{"formula": "wurtzite gallium monoarsenide", "xc": "r²SCAN", "volume of the conventional unit cell (4 atoms) [Å³]": 91.57, "volume per atom [Å³]": 22.89}
{"formula": "Fe8S4TeSe3", "sg": "I4mm", "xc": "r2SCAN+D3(BJ)", "volume of the conventional unit cell (32 atoms) [Å³]": 556.7, "volume per atom [Å³]": 17.40}
{"formula": "Nb₂WAu", "sg": "Cmmm", "xc": "r²SCAN", "volume of the conventional unit cell (Z = 2) [Å³]": 136.9}
{"formula": "CsMg₄PAs₂", "sg": "P4/mmm", "xc": "PET-MAD-S 1.6+D3(BJ) (machine-learned potential)", "volume of the conventional unit cell [Å³]": 204.3, "number of atoms in the cell": 8}
{"formula": "zinc-blende GaP", "sg": "F-43m", "xc": "PET-OMATPES (a learned potential that was trained on r2SCAN), at its own relaxed structure and not DFT's", "volume of the conventional unit cell [Å³]": 161.9, "number of formula units Z": 4, "volume per atom [Å³]": 20.24}
{"formula": "FeAlN", "sg": "P4/mmm", "xc": "r²SCAN", "volume of the conventional unit cell (Z = 3) [Å³]": 87.66}
{"formula": "zinc zirconate", "sg": "R3c", "xc": "GGA-PBEsol", "volume of the conventional unit cell (hexagonal axes, Z = 6) [Å³]": 348.4, "volume per atom [Å³]": 11.61}
{"formula": "HfZrCr₄", "sg": "F222", "xc": "r²SCAN", "volume of the conventional unit cell [Å³]": 388.1, "number of formula units Z": 4}
{"formula": "Na2SiO3", "sg": "Cmc21", "xc": "B3LYP", "volume of the conventional unit cell (Z = 4) [Å³]": 312.7}
{"formula": "Y₂FeIr₅B₂", "sg": "P4/mbm", "xc": "r²SCAN", "volume of the conventional unit cell [Å³]": 285.6, "number of atoms in the cell": 20}
{"formula": "ferric antimonate", "sg": "I4₁md", "xc": "r2SCAN+U", "volume of the conventional unit cell [Å³]": 266.2, "number of atoms in the cell": 24}
{"formula": "HgZn3S3Te", "sg": "P3m1", "xc": "PET-OMAD-S+D3(BJ) (machine-learned potential)", "volume of the conventional unit cell [Å³]": 172.8, "number of formula units Z": 1}
{"formula": "CaFeMoSb2(PO4)6", "sg": "R3", "xc": "r2SCAN+U", "volume of the conventional unit cell (hexagonal axes, Z = 3) [Å³]": 1360}
{"formula": "Mg8In", "sg": "I4/mmm", "xc": "mBEEF", "volume of the conventional unit cell (18 atoms) [Å³]": 402.3}
{"formula": "Pd₂S", "sg": "P6₃/mmc", "xc": "PET-MAD-S 1.6 (machine-learned potential)", "volume of the conventional unit cell [Å³]": 95.47, "number of atoms in the cell": 6}
{"formula": "CdIn₇Ga₂ON₉", "sg": "Pmc2₁", "xc": "r²SCAN", "volume of the conventional unit cell [Å³]": 587.2, "number of atoms in the cell": 40}
{"formula": "Y₆CoSb₂", "sg": "P-62m", "xc": "r2SCAN+rVV10", "volume of the conventional unit cell (Z = 1) [Å³]": 241.5}
{"formula": "ScAsS₄", "sg": "P-1", "xc": "vdW-DF3-opt1", "volume of the conventional unit cell (Z = 2) [Å³]": 264.2}
{"formula": "CaCdGe", "sg": "P4/nmm", "xc": "DFT-LDA", "volume of the conventional unit cell (Z = 2) [Å³]": 134.4}
{"formula": "Zr₄Ti₂Zn₉Al₃", "sg": "R-3m", "xc": "GGA-PBE", "volume of the conventional unit cell (hexagonal axes, Z = 3) [Å³]": 889.9, "volume per atom [Å³]": 16.48}
{"formula": "Mg₂PdAl", "sg": "P6₃/mmc", "xc": "PET-OMAD-S (machine-learned potential)", "volume of the conventional unit cell [Å³]": 142.2, "number of formula units Z": 2}
{"formula": "WGeSi₂O₈", "sg": "P3", "xc": "MACE-MPA-0 (machine-learned potential)", "volume of the conventional unit cell [Å³]": 220.3, "number of formula units Z": 1, "volume per atom [Å³]": 18.35}
{"formula": "AgCuSi", "sg": "P6₃/mmc", "xc": "PET-MAD-S 1.6 (machine-learned potential)", "volume of the conventional unit cell (Z = 2) [Å³]": 86.93}
{"formula": "YCuSe2", "sg": "P3m1", "xc": "r2SCANh", "volume of the conventional unit cell (4 atoms) [Å³]": 92.68}
{"formula": "β′-AgZn", "xc": "GGA-PBE", "volume of the conventional unit cell [Å³]": 32.32, "number of atoms in the cell": 2}
{"formula": "fcc elemental ruthenium", "xc": "GGA-PBE", "volume of the conventional unit cell (4 atoms) [Å³]": 55.35}
{"formula": "rhombohedral divanadium trioxide", "xc": "r²SCAN", "volume of the conventional unit cell (hexagonal axes, Z = 6) [Å³]": 301.7}
{"formula": "NaCdOF", "sg": "P4/mmm", "xc": "r2SCAN+rVV10", "volume of the conventional unit cell (Z = 1) [Å³]": 50.36}
{"formula": "Ga₂SeS", "sg": "P-3m1", "xc": "DFT-LDA", "volume of the conventional unit cell [Å³]": 177.6, "number of formula units Z": 2, "volume per atom [Å³]": 22.20}
{"formula": "OsFe₂NiB₄", "sg": "Pm", "xc": "GGA-PBE", "volume of the conventional unit cell (8 atoms) [Å³]": 68.62, "volume per atom [Å³]": 8.577}
{"formula": "Sc4Ga3AlN8", "sg": "P3m1", "xc": "PET-OMat-S (machine-learned potential)", "volume of the conventional unit cell [Å³]": 208.7, "number of formula units Z": 1}
{"formula": "YAs₅O₁₄", "sg": "Pnma", "xc": "r²SCAN", "volume of the conventional unit cell [Å³]": 1149, "number of atoms in the cell": 80, "volume per atom [Å³]": 14.36}